AgZnNO4 (No. 82) / HSE06 hybrid DFT / density 4.704 g/cm³ / mean distance to the nearest neighbour 1.589 Å / lattice constant a 5.090 Å / lattice constant c 6.847 Å / mean distance from the N site to its 4 nearest neighbours 1.364 Å